Simulation summary

Crystal & Symmetry & Theory & Result \\
\hline
BaBiIO6 & P312 & r²SCAN & unit cell volume (Z = 1) 157.2 Å³ \\
SiSn & Cm & r²SCAN & unit cell volume 322.6 Å³; number of formula units Z 6 \\
Cr3Si & Pm-3n & HSE06+D3 & unit cell volume 110.0 Å³; number of atoms in the cell 8 \\
zinc-blende mercury selenide & - & MACE-MPA-0 (machine-learned potential) & unit cell volume (8 atoms) 248.9 Å³ \\
BaCuSeF & P4/nmm & r2SCAN+D3(BJ) & unit cell volume (8 atoms) 162.1 Å³ \\
Y2PS & C2/m & r²SCAN & unit cell volume (Z = 2) 176.7 Å³ \\
Hf4GeC2 & Cmcm & r2SCAN+rVV10 & unit cell volume (Z = 4) 433.7 Å³ \\
tantalum pentoxide & I4/mmm & GGA-PBE & unit cell volume 270.0 Å³; number of atoms in the cell 14; volume per atom 19.28 Å³ \\
Si$_{2}$ZrTiO$_{8}$ & Imm2 & r²SCAN & unit cell volume 233.2 Å³; number of formula units Z 2 \\
copper zinc germanium sulfide & Ama2 & r²SCAN & unit cell volume 603.7 Å³; number of atoms in the cell 32 \\
CuTi$_{4}$AlSe$_{8}$ & F$\bar{4}$3m & GGA-PBE & unit cell volume (56 atoms) 1210 Å³ \\
MgCdZn$_{5}$O$_{7}$ & R3m & r2SCAN+D3(BJ) & unit cell volume (hexagonal axes, Z = 3) 513.9 Å³ \\